CN2Ti4 in I4/mmm, No. 139; r²SCAN+SOC; unit-cell volume 153.9 Å³; number of atoms in the cell 14; volume per atom 11.00 Å³
chalcopyrite CdSnAs2 in I-42d; DFT (PBE); unit-cell volume 470.9 Å³; number of atoms in the cell 16